First-principles data

Formula	Symmetry	System	Functional	Surface electron affinity [eV]
HfTl2Se3	P21/m	(100) surface plane, terminated by Tl over Se, from the bulk band edges	HSE06	2.81
AgNiS2O8	P-1	(010) surface plane, terminated by O (out of SO) over S (out of SO) and O, from the bulk band edges	r²SCAN	8.48